[r²SCAN] Na₅C₂H₃Cl₅ [P2/m]: conventional cell volume = 1041 Å³, number of formula units Z = 4
[GGA-PBEsol] AgCuAl2Te4 [I-42m]: conventional cell volume (Z = 2) = 452.7 Å³
[r2SCAN+rVV10] SnS [R3m]: conventional cell volume (hexagonal axes, 6 atoms) = 147.2 Å³
[BLYP] SrMg₂Hg₂ [I4/mmm]: conventional cell volume (10 atoms) = 285.3 Å³, volume per atom = 28.53 Å³
[revTPSS] MnGeP2 [I-42d]: conventional cell volume (16 atoms) = 321.4 Å³
[r²SCAN] Ni2GaAl [P-6m2]: conventional cell volume = 165.6 Å³, number of formula units Z = 3
[r2SCAN+D4] Lu4Hf3S12 [C2/m]: conventional cell volume (Z = 2) = 887.7 Å³
[GGA-PBE] Ti₂FeH₂ [I4/mmm]: conventional cell volume (Z = 2) = 95.00 Å³
[HSE] InGa₅NP₄As [R3]: conventional cell volume (hexagonal axes, Z = 3) = 712.1 Å³
[GGA-PBEsol] LiMgBi [R3̄m]: conventional cell volume (hexagonal axes, Z = 6) = 462.4 Å³
[HSE] ZrAuZn [Amm2]: conventional cell volume (Z = 2) = 106.7 Å³
[PBE+U] Mn3CuV4O12 [R-3]: conventional cell volume (hexagonal axes, 60 atoms) = 625.8 Å³, volume per atom = 10.43 Å³